Simulation summary

Cd₆Se₃TeS₂ (#3) | PET-OMat-S (machine-learned potential) | conventional cell volume 315.0 Å³ | number of formula units Z 1
Cu2TiSeTe2 (Cmc21) | MACE-MPA-0 (machine-learned potential) | unit cell volume 518.4 Å³ | number of atoms in the cell 24
HfZrN₂ (#187) | RPBE | volume of the unit cell 48.44 Å³ | number of atoms in the cell 4
Mn3Co3Ge2 (Amm2) | PET-OMat-S (machine-learned potential) | unit-cell volume (Z = 2) 192.0 Å³ | volume per atom 12.00 Å³